First-principles data

At the PBEsol+DMFT level, tetragonal PtCoMg2Sb2 [#115] shows a coefficient of the T-linear term in the electronic heat capacity of 13.440 mJ/(mol K²).

At the PBEsol+DMFT level, HfTi2Se6 [C2/m] (-2.4% biaxial strain in the (001) plane) shows a coefficient of the T-linear term in the electronic heat capacity of 1.125 mJ/(mol K²).

At the PBEsol+DMFT level, tetragonal CuCo2Ti3 [#123] (biaxially strained by +3% in the (001) plane) shows a coefficient of the T-linear term in the electronic heat capacity of 20.790 mJ/(mol K²).

According to r2SCAN, La6Pd2In [Immm] has an E_above_hull of 28 meV per atom, a cohesive energy Ec of 4.33 eV/atom, a density of states at the Fermi energy of 0.85 per eV per atom, a band value of the electronic specific heat coefficient of 18.09 mJ/(mol K²) and a D_calc of 6.77 g/cm^3.

At the r2SCAN level, rhombohedral In2BaP2 [#166] shows an entropy at 298.15 K of 181.05 J/(mol K).

At the PBEsol+DMFT level, tetragonal Al5Rh [#123] shows a coefficient of the T-linear term in the electronic heat capacity of 4.980 mJ/(mol K²).

At the PBEsol+DMFT level, rhombohedral Cr3S4 [#148] (at 2 GPa) shows a coefficient of the T-linear term in the electronic heat capacity of 14.385 mJ/(mol K²).

At the r2SCAN level, orthorhombic Mg8B5N10I [#74] shows a vibrational entropy S_vib at T = 50 K of 29 J/(mol K), a vibrational entropy S_vib at T = 100 K of 94 J/(mol K), a vibrational entropy S_vib at T = 200 K of 245 J/(mol K), a vibrational entropy S_vib at T = 298 K of 386 J/(mol K), a vibrational entropy S_vib at T = 600 K of 708 J/(mol K) and a vibrational entropy S_vib at T = 1000 K of 982 J/(mol K).